First-principles data

| formula | symmetry | system | functional | result |
|---|---|---|---|---|
| rhombohedral BaNi2(AsO4)2 | R-3, rhombohedral | 300 K | r²SCAN+U | phonon frequency at 50% of cumulative κ_lat (grain size 100 nm) 80 cm⁻¹; phonon frequency at 90% of cumulative κ_lat (grain size 100 nm) 215 cm⁻¹ |
| orthorhombic holmium orthochromite | - | 600 K | r²SCAN+U | phonon frequency at 50% of cumulative κ_lat (grain size 100 nm) 73 cm⁻¹; phonon frequency at 90% of cumulative κ_lat (grain size 100 nm) 305 cm⁻¹ |
| triclinic PdInF6 | P-1, triclinic | 300 K | r2SCAN meta-GGA | phonon frequency at 50% of cumulative κ_lat (grain size 100 nm) 62 cm⁻¹; phonon frequency at 90% of cumulative κ_lat (grain size 100 nm) 143 cm⁻¹ |
| olivine-type Ca2GeS4 | - | 600 K | r²SCAN+rVV10 | phonon frequency at 50% of cumulative κ_lat (grain size 100 nm) 54 cm⁻¹; phonon frequency at 90% of cumulative κ_lat (grain size 100 nm) 144 cm⁻¹ |
| monoclinic Ba2Ti4O9F2 | C2/m, monoclinic | 300 K | r2SCAN meta-GGA | phonon frequency at 50% of cumulative κ_lat (grain size 100 nm) 82 cm⁻¹; phonon frequency at 90% of cumulative κ_lat (grain size 100 nm) 343 cm⁻¹ |
| monoclinic VAs2O7 | P21, monoclinic | 600 K | r²SCAN+U | phonon frequency at 50% of cumulative κ_lat (grain size 100 nm) 67 cm⁻¹; phonon frequency at 90% of cumulative κ_lat (grain size 100 nm) 303 cm⁻¹ |
| langasite-type La3Ga5ZrO14 | - | 600 K | r2SCAN meta-GGA | phonon frequency at 50% of cumulative κ_lat (grain size 100 nm) 63 cm⁻¹; phonon frequency at 90% of cumulative κ_lat (grain size 100 nm) 423 cm⁻¹ |
| rhombohedral ZnAlAsS | R3m, rhombohedral | 300 K | r2SCAN meta-GGA | phonon frequency at 50% of cumulative κ_lat (grain size 100 nm) 78 cm⁻¹; phonon frequency at 90% of cumulative κ_lat (grain size 100 nm) 141 cm⁻¹ |
| monoclinic NaPr2OsO6 | P21/c, monoclinic | 300 K | r2SCAN meta-GGA | phonon frequency at 50% of cumulative κ_lat (grain size 100 nm) 58 cm⁻¹; phonon frequency at 90% of cumulative κ_lat (grain size 100 nm) 151 cm⁻¹ |
| monoclinic MnB2O4 | C2/c, monoclinic | 600 K | r²SCAN+U | phonon frequency at 50% of cumulative κ_lat (grain size 100 nm) 207 cm⁻¹; phonon frequency at 90% of cumulative κ_lat (grain size 100 nm) 706 cm⁻¹ |
| Ga2Al2Sb2O9 | Pbam | at 300 K | r2SCAN meta-GGA | phonon frequency at 90% of cumulative κ_lat (grain size 100 nm) 425 cm⁻¹ |
| tetragonal Sr4CaF10 | I4/m, tetragonal | 600 K | r2SCAN meta-GGA | phonon frequency at 50% of cumulative κ_lat (grain size 100 nm) 72 cm⁻¹; phonon frequency at 90% of cumulative κ_lat (grain size 100 nm) 221 cm⁻¹ |